According to r2SCAN, LiLaO<sub>2</sub> (#14) has an electron Frohlich coupling of 4.03, an electron polaron binding of 287 meV, a hole Frohlich coupling of 4.54, a hole polaron binding of 325 meV and a mean longitudinal polar phonon of 67 meV.
At the r2SCAN+rVV10 and r2SCAN level, ZrGeTe<sub>3</sub>Se (#36) shows an electron Frohlich coupling of 0.332, an electron polaron binding of 6.3 meV, an electron polaron mass of 0.50 m_e, a hole Frohlich coupling of 0.366, a hole polaron binding of 7.0 meV and a hole polaron mass of 0.56 m_e.
According to r2SCAN+rVV10 and r2SCAN, Sb<sub>2</sub>S<sub>3</sub> (#2) has an electron Frohlich coupling of 0.901, an electron polaron binding of 28 meV, an electron polaron mass of 0.64 m_e, a hole Frohlich coupling of 1.18, a hole polaron binding of 36 meV and a hole polaron mass of 1.4 m_e.
According to r2SCAN, Co4SnS8 (F-43m) has an electron Frohlich coupling of 0.049, an electron polaron binding of 1.6 meV, an electron polaron mass of 0.36 m_e and a mean longitudinal polar phonon of 32 meV.